Simulation summary

Task: estimate the r²SCAN and r²SCAN+rVV10 result for monoclinic Cd$_{2}$HgS$_{3}$ in Cc (remark: signs depend on the cell's orientation).
Answer: r33 (ionic) 4.36 pm/V, r21 (ionic) 2.81 pm/V, r62 (ionic) 2.42 pm/V, r11 (ionic) -2.17 pm/V, r23 (ionic) -2.31 pm/V and r51 (ionic) -1.84 pm/V

Q: What does r2SCAN give for Ca2YSbO6 in Pc (remark: signs depend on the cell's orientation)?
A: The r23 (ionic) is -2.90 pm/V, the r11 (ionic) is -1.56 pm/V, the r13 (ionic) is 1.29 pm/V, the r21 (ionic) is 1.21 pm/V, the r42 (ionic) is -0.78 pm/V and the r31 (ionic) is 0.80 pm/V.

Q: What does r2SCAN give for RbB3O5 in P212121 (remark: signs depend on the cell's orientation)?
A: The r52 (ionic) is -0.51 pm/V, the r63 (ionic) is -0.39 pm/V and the r41 (ionic) is -0.38 pm/V.

Q: What does r2SCAN give for cubic Al$_{6}$O$_{12}$Sr$_{4}$Te in I-43m (remark: signs depend on the cell's orientation)?
A: The r41 (ionic) is -0.26 pm/V.